Calculated properties

According to PBEsol+DMFT, a (001) slab of orthorhombic SnNb (Cmcm) (11.1 Å film) has a Sommerfeld parameter γ of 2.400 mJ/(mol K²). At the DFT-r2SCAN level, Co3Pt (Imm2) shows a hull distance of 81 meV/atom, a cohesive energy per atom of 5.00 eV/atom, an electronic density of states at the Fermi level N(EF) of 0.79 per eV per atom, a bare Sommerfeld coefficient of 7.48 mJ/(mol K²), a crystallographic density Dx of 12.8 g/cm^3 and a ΔEf with SOC of -0.035 eV/atom.